First-principles data

Q: What does r²SCAN give for Sn2CaSr in P4/mmm, No. 123?
A: The energy above the convex hull is 112 meV atom⁻¹, the E_coh per atom is 3.26 eV/atom, the density of states at the Fermi level is 0.28 per eV per atom, the γ_band is 2.64 mJ/(mol K²), the density is 5.07 g/cm3 and the formation energy per atom including spin-orbit coupling is -0.662 eV/atom.

Q: What does r²SCAN give for FeZrGe3 in Pbcm, No. 57?
A: The energy above the convex hull is 69 meV atom⁻¹, the E_coh per atom is 4.73 eV/atom, the density of states at the Fermi level is 0.26 per eV per atom, the γ_band is 3.05 mJ/(mol K²) and the density is 7.28 g/cm3.